When Ba₂V₂F₁₁ (P3₂, #145) is calculated with r2SCAN+U, the calculated smallest direct gap is 0.48 eV.

We ran HSE on C₁₃H₉AuCl₃N (P1̄, #2) and found that its calculated smallest direct gap is 2.14 eV, its calculated Eg^SOC is 2.14 eV and its calculated SOC-corrected minimum direct gap is 2.21 eV.

We ran HSE on C₁₂H₁₀Cl₂N₂S₂ (P2₁/c, #14) and found that its calculated smallest direct gap is 3.82 eV and its calculated Eg^SOC is 3.57 eV.

We ran HSE on LiNd₅S₈ (I4̄, #82) (remark: 4f levels left out) and found that its calculated smallest direct gap is 2.69 eV.

When Ti₂MoS₄ (C2/m, #12) is calculated with HSE, the calculated smallest direct gap is 0.64 eV.

We ran HSE on AmI2 (P21/c) and found that its calculated smallest direct gap is 2.47 eV.

When CsYI₄ (C2/c, #15) is calculated with HSE, the calculated smallest direct gap is 4.06 eV, the calculated Eg^SOC is 3.66 eV and the calculated SOC-corrected minimum direct gap is 3.90 eV.

When MnTaNbO6 (P42nm) is calculated with HSE, the calculated smallest direct gap is 2.75 eV and the calculated Eg^SOC is 2.73 eV.